| compound | theory | remark | formation energy [eV/atom] |
|---|---|---|---|
| amorphous As22Si7Te71 | r2SCAN+D3 | a learned potential made the glass | 0.092 |
| amorphous Si49Al45Ti6 oxynitride with 36% N | DFT-r2SCAN | a learned potential made the glass | -2.279 |
| glassy silicon aluminum tantalum oxynitride (Al/(Si+Al+Ta) = 0.26, Ta/(Si+Al+Ta) = 0.08, N/(N+O) = 0.35) | DFT-r2SCAN | a learned potential made the glass | -2.214 |
| glassy Si0.66Y0.26Ti0.08O1.87 | DFT-r2SCAN | a learned potential made the glass | -3.151 |
| glassy silicon magnesium oxynitride (Mg/(Si+Mg) = 0.22, N/(N+O) = 0.32) | DFT-r2SCAN | a learned potential made the glass | -2.238 |